DFT-HSE06 run on BaZrO3 in I4/mcm, -1.5% equibiaxial strain in (001) finished: calculated smallest direct gap = 4.969 eV; vs experiment: unstrained BaZrO3 (cubic perovskite, Pm-3m): smallest direct gap 5.3 eV (Gamma-Gamma)